First-principles data

With r2SCAN meta-GGA, we obtain for Li2Mg8Ni (space group C2/m) an average QTAIM charge of Li of 0.83 e, an average QTAIM charge of Mg of 0.38 e and an average QTAIM charge of Ni of -4.70 e. With r2SCAN meta-GGA, we obtain for GaZnPd2Sr (space group I-4m2) an average QTAIM charge of Sr of 1.41 e, an average QTAIM charge of Pd of -0.94 e, an average QTAIM charge of Zn of 0.23 e and an average QTAIM charge of Ga of 0.24 e. Calculations on HfNbPt4 (space group C2/m) with r2SCAN meta-GGA yield an average QTAIM charge of Hf of 1.96 e, an average QTAIM charge of Nb of 1.69 e and an average QTAIM charge of Pt of -0.91 e. With r2SCAN meta-GGA, we obtain for Ag3US4 (space group P2/c) an average QTAIM charge of Ag of 0.51 e, an average QTAIM charge of U of 2.14 e and an average QTAIM charge of S of -0.92 e. Calculations on Rh6NbZr (space group P63/mmc) with r2SCAN meta-GGA yield an average QTAIM charge of Zr of 1.75 e, an average QTAIM charge of Nb of 1.47 e and an average QTAIM charge of Rh of -0.54 e. With r2SCAN+U+rVV10, we obtain for Fe2(C2O4)(HPO4)2·4H2O (space group P21/c) an average QTAIM charge of Fe of 2.04 e, an average QTAIM charge of H of 0.65 e, an average QTAIM charge of C of 1.75 e, an average QTAIM charge of P of 3.89 e and an average QTAIM charge of O of -1.37 e. With r2SCAN meta-GGA, we obtain for Ni5Rh6Ga (space group Immm) an average QTAIM charge of Ni of 0.20 e, an average QTAIM charge of Rh of -0.27 e and an average QTAIM charge of Ga of 0.61 e. With r2SCAN meta-GGA, we obtain for WFe3Pd12 (space group P4/mmm) an average QTAIM charge of W of 1.17 e, an average QTAIM charge of Fe of 0.84 e and an average QTAIM charge of Pd of -0.31 e. With r2SCAN meta-GGA, we obtain for Au3Ca2Ba2 (space group C2/m) an average QTAIM charge of Ba of 1.22 e, an average QTAIM charge of Ca of 1.28 e and an average QTAIM charge of Au of -1.67 e. With r2SCAN meta-GGA, we obtain for PdCs2F4 (space group P4/mmm) an average QTAIM charge of Cs of 0.92 e, an average QTAIM charge of Pd of 1.03 e and an average QTAIM charge of F of -0.72 e. Calculations on Sr8N4F3 (space group C2/m) with r2SCAN meta-GGA yield an average QTAIM charge of Sr of 1.39 e, an average QTAIM charge of N of -2.00 e and an average QTAIM charge of F of -0.91 e. Calculations on MnNiLa2O6 (space group P21/c) with r2SCAN+U yield an average QTAIM charge of La of 2.16 e, an average QTAIM charge of Ni of 1.35 e, an average QTAIM charge of Mn of 1.97 e and an average QTAIM charge of O of -1.27 e. With r2SCAN+U, we obtain for Mo2CaO4 (space group Cm) an average QTAIM charge of Ca of 1.58 e, an average QTAIM charge of Mo of 1.89 e and an average QTAIM charge of O of -1.34 e. With r2SCAN meta-GGA, we obtain for Zr4Sr4O11 (space group Pm) an average QTAIM charge of Sr of 1.57 e, an average QTAIM charge of Zr of 2.34 e and an average QTAIM charge of O of -1.42 e. With r2SCAN meta-GGA, we obtain for AlGa2Ti (space group I4/mmm) an average QTAIM charge of Ti of 1.03 e, an average QTAIM charge of Ga of -0.64 e and an average QTAIM charge of Al of 0.25 e. Calculations on Ca2Ag3Au (space group Cm) with r2SCAN meta-GGA yield an average QTAIM charge of Ca of 1.42 e, an average QTAIM charge of Ag of -0.59 e and an average QTAIM charge of Au of -1.06 e. With r2SCAN meta-GGA, we obtain for Ga2In4Sr3 (space group C2/m) an average QTAIM charge of Sr of 1.34 e, an average QTAIM charge of In of -0.69 e and an average QTAIM charge of Ga of -0.63 e. Calculations on InCo5Y5 (space group Cmcm) with r2SCAN meta-GGA yield an average QTAIM charge of Y of 1.48 e, an average QTAIM charge of Co of -1.34 e and an average QTAIM charge of In of -0.73 e. With r2SCAN meta-GGA, we obtain for Zn2NiFe (space group P4/mmm) an average QTAIM charge of Fe of 0.12 e, an average QTAIM charge of Ni of -0.24 e and an average QTAIM charge of Zn of 0.06 e. Calculations on Mn2Fe3 (space group C2/c) with r2SCAN meta-GGA yield an average QTAIM charge of Mn of 0.21 e and an average QTAIM charge of Fe of -0.14 e. Calculations on Ni9CoCr2 (space group P4/mmm) with r2SCAN meta-GGA yield an average QTAIM charge of Cr of 0.83 e, an average QTAIM charge of Co of 0.25 e and an average QTAIM charge of Ni of -0.21 e. With r2SCAN meta-GGA, we obtain for BaAt2O7H2 (space group C2/c) an average QTAIM charge of Ba of 1.69 e, an average QTAIM charge of At of 2.63 e, an average QTAIM charge of O of -1.17 e and an average QTAIM charge of H of 0.63 e. Calculations on Rb2Ga2Sb2O7 (space group P-3m1) with r2SCAN meta-GGA yield an average QTAIM charge of Rb of 0.87 e, an average QTAIM charge of Ga of 1.96 e, an average QTAIM charge of Sb of 1.83 e and an average QTAIM charge of O of -1.33 e. Calculations on CuMnSe2O8 (space group C2/m) with r2SCAN+U yield an average QTAIM charge of Cu of 1.33 e, an average QTAIM charge of Mn of 1.64 e, an average QTAIM charge of Se of 2.93 e and an average QTAIM charge of O of -1.10 e.